First-principles data

We ran HSE06+D3 on Br6 In1 Y1 (C2, #5) and found that its density is 4.107 g/cm³, its mean distance to the nearest neighbour is 2.706 Å, its lattice constant a is 6.963 Å, its lattice constant b is 12.05 Å, its lattice constant c is 6.965 Å and its β of the conventional cell is 109.1 °.
We ran r2SCAN+rVV10 on ZrRuP2 (Pmn21) and found that its density is 6.54 g/cm³, its energy above competing phases is 192 meV/atom, its cohesive energy is 5.87 eV/atom and its states at Fermi level is 0.18 per eV per atom.
We ran r2SCAN meta-GGA on Al1 O4 W1 (Cmmm, #65) (spin polarisation off) and found that its density is 7.68 g/cm³, its cohesive energy is 6.48 eV/atom and its states at Fermi level is 0.138 per eV per atom. Measurements on Al1 O4 W1 (C2/m) find a density of 7.69 g/cm³ (single crystal).
When Ge2 Ir1 La6 (P6̄2m, #189) is calculated with r2SCAN meta-GGA, the density is 7.51 g/cm³.
We ran r2SCAN meta-GGA on Y4As3Se (Pm-3m) and found that its density is 5.60 g/cm³, its energy above competing phases is 7 meV/atom, its cohesive energy is 5.37 eV/atom and its states at Fermi level is 0.21 per eV per atom.
We ran r2SCAN+U on Eu2 F8 U1 (I4/mmm, #139) and found that its density is 6.16 g/cm³.
We ran r2SCAN+U on FeO (Immm) and found that its density is 5.84 g/cm³. As measured, FeO (wüstite, NaCl type, Fm-3m) has a density of 5.7 g/cm³ (iron-deficient Fe1-xO).
When CuMoO3 (P-6m2) is calculated with r2SCAN meta-GGA, the density is 4.39 g/cm³, the energy above competing phases is 234 meV/atom, the cohesive energy is 5.04 eV/atom and the states at Fermi level is 0.10 per eV per atom.
We ran r2SCAN+rVV10 on amorphous 72ZnO-28SiO₂ (mol%) (remark: a learned potential made the glass) and found that its density is 4.440 g/cm³, its Young's modulus is 82.184 GPa, its mean coordination of the cations is 4.163, its mean bond length is 1.892 Å and its formation energy is -2.071 eV/atom.
We ran r2SCAN meta-GGA on Ca1 O4 Sc1 Tb1 (Pnma, #62) and found that its density is 5.72 g/cm³ and its energy above competing phases is 29 meV/atom.
We ran r2SCAN meta-GGA on amorphous Fe68Zr20Co12 (remark: a learned potential made the glass) and found that its density is 7.54 g/cm³.
We ran HSE06+D3 on C₂H₆Zn (P2₁/c, #14) and found that its density is 1.764 g/cm³, its mean distance to the nearest neighbour is 1.187 Å, its lattice constant a is 7.268 Å, its lattice constant b is 7.168 Å, its lattice constant c is 8.053 Å and its β of the conventional cell is 121.0 °.
When ZnMnN2 (P1) is calculated with r2SCAN meta-GGA, the density is 5.51 g/cm³, the energy above competing phases is 83 meV/atom, the cohesive energy is 3.79 eV/atom and the states at Fermi level is 0.14 per eV per atom.
We ran r2SCAN meta-GGA on Cr1 Fe1 Nb2 (Fm3̄m, #225) and found that its density is 8.508 g/cm³, its mean distance to the nearest neighbour is 2.650 Å, its lattice constant a is 6.120 Å and its mean distance from the Nb site to its 8 nearest neighbours is 2.650 Å.
When Cu7 Hg2 Ta8 (I4/mmm, #139) is calculated with r2SCAN meta-GGA, the density is 14.29 g/cm³, the energy above competing phases is 110 meV/atom, the cohesive energy is 5.30 eV/atom and the states at Fermi level is 0.65 per eV per atom.
We ran r2SCAN meta-GGA on Hf2 Ni3 V5 (Pmma, #51) and found that its density is 9.30 g/cm³, its energy above competing phases is 38 meV/atom, its cohesive energy is 5.23 eV/atom and its states at Fermi level is 0.80 per eV per atom.
We ran rev-vdW-DF2 on Re1 Te2 (P3̄m1, #164) and found that its density is 9.654 g/cm³, its mean distance to the nearest neighbour is 2.712 Å, its lattice constant a is 3.769 Å, its lattice constant c is 6.171 Å and its shortest distance from Re to another atom is 2.712 Å. In experiments on Re1 Te2 (orthorhombic, Pbca), the density is 9.712 g/cm³ (X-ray density).
We ran r2SCAN meta-GGA on Ag2 Ga1 In1 O4 (P3̄m1, #164) and found that its density is 7.23 g/cm³, its energy above competing phases is 49 meV/atom and its cohesive energy is 4.08 eV/atom.
When C2 Cs1 Ni1 Rb1 (P6̄m2, #187) is calculated with HSE06 hybrid DFT, the density is 3.846 g/cm³, the mean distance to the nearest neighbour is 2.160 Å, the lattice constant a is 5.512 Å, the lattice constant c is 4.940 Å and the mean distance from the Ni site to its 2 nearest neighbours is 1.836 Å.
We ran r2SCAN+rVV10 on Ni1 Sb5 V3 (C2/m, #12) and found that its density is 7.29 g/cm³, its energy above competing phases is 140 meV/atom, its cohesive energy is 3.86 eV/atom and its states at Fermi level is 0.48 per eV per atom.
When Cd4 Hg1 Se4 Te1 (Imm2, #44) is calculated with HSE06 hybrid DFT, the density is 5.996 g/cm³, the mean distance to the nearest neighbour is 2.685 Å, the lattice constant a is 4.415 Å, the lattice constant b is 4.415 Å, the lattice constant c is 31.08 Å and the mean distance from the Cd site to its 4 nearest neighbours is 2.705 Å.
We ran r2SCAN meta-GGA on Hg1 Na2 Si1 Te4 (I4̄2m, #121) and found that its density is 5.40 g/cm³, its energy above competing phases is 37 meV/atom and its cohesive energy is 2.57 eV/atom.
When fluorite CaF₂ (uniaxial [110] strain of +1.5%) is calculated with r2SCAN meta-GGA, the density is 3.204 g/cm³, the mean distance to the nearest neighbour is 2.347 Å, the shortest distance from Ca to its first shell of neighbours is 2.347 Å, the longest distance from Ca to its first shell of neighbours is 2.373 Å and the mean transverse strain is -0.448 %. When unstrained CaF2 (CaF2 type, Fm-3m) is measured, the density is 3.18 g/cm³.
We ran r2SCAN+rVV10 on amorphous Si66Al22La12 oxide (remark: a learned potential made the glass) and found that its density is 3.036 g/cm³, its Young's modulus is 75.995 GPa, its mean coordination of the cations is 4.325, its mean bond length is 1.818 Å and its formation energy is -3.116 eV/atom.